## La8Ir24Al15Ge (space group #35)
DFT-r2SCAN results
magnetic moment: 0.00 μ_B/atom

## Hf2ZrCo3Zn3In3 (space group Imm2)
DFT-r2SCAN results
average distance from Hf to its 8 nearest neighbors: 2.735 Å

## C14H19N (space group #2)
r2SCAN+rVV10 results
effective hole mass along a direction 9 degrees from the crystallographic b axis: 5.0 mₑ
mh* (9° from c*): 39 mₑ

## Ca5Al2Bi (space group I4/mcm)
DFT-r2SCAN results
E_form: -0.48 eV/atom

## SmScO3 (space group Pnma), at 300 K
DFT-r2SCAN results
heat-carrier mean free path (median): 64 nm
median velocity of the phonons responsible for heat conduction: 3.2 km/s
κ-weighted median phonon relaxation time: 16 ps

## La2Sc2Sn2O (space group I4/mmm), (101) surface, ending in ScO over La and, on the other side, ending in La over Sn
DFT-r2SCAN results
averaged surface energy E_surf: 1.19 J/m²
directionally averaged mean tensile surface stress f: 1.0 N/m

## C4H7N2O3PZn (space group #19)
r2SCAN+rVV10 results
hole effective mass along the a axis: 2.3 mₑ

## MnFe3 (space group #187)
DFT-r2SCAN results
remark: doubtful: it includes the strain energy of another functional's geometry
energy difference ΔE with respect to the P2/m phase: 408.8 meV per atom